{"formula": "rhombohedral TaLaBa2O6", "sg": "R-3, #148", "case": "CB electrons", "xc": "HSE06 with spin–orbit coupling", "Seebeck coefficient at 600 K (doping 1e+18 per cm³) [μV/K]": -718, "Seebeck coefficient at 600 K (doping 1e+19 per cm³) [μV/K]": -520, "Seebeck coefficient at 600 K (doping 1e+20 per cm³) [μV/K]": -327, "Seebeck coefficient at 600 K (doping 1e+21 per cm³) [μV/K]": -143}
{"formula": "monoclinic RuFeTe4", "sg": "P2/m, #10", "case": "holes", "xc": "r²SCAN with spin–orbit coupling", "remark": "The undoped crystal's own electrons and holes change the coefficient by 10 μV/K or more up to 10¹⁹ per cm³ at 600 K and up to 10²⁰ at 900 K, and the second set's often at heavier doping and lower temperature too. Those values hang on the gap, and on giving electrons and holes the same relaxation time. r2SCAN usually makes a gap too narrow", "highest power factor over relaxation time (300 K) [×10¹⁰ W/(m K² s)]": 4.9, "highest power factor over relaxation time (600 K) [×10¹⁰ W/(m K² s)]": 12, "highest power factor over relaxation time (900 K) [×10¹⁰ W/(m K² s)]": 22}
{"formula": "beta-indium sulfide", "case": "Fe on the In site, 16h position, fractional coordinates 0, 0.02, 0.67", "xc": "r²SCAN with HSE06 band edges", "emission width at 300 K (electron capture at charge +1) [eV]": 0.40}
{"formula": "monoclinic Bi2AgSbTe4", "sg": "P2/m, #10", "xc": "r²SCAN+rVV10", "electrons per atom (filled shells, Te 5p)": 4.3, "band centre from the Fermi level (filled shells, Te 5p) [eV]": -3.42}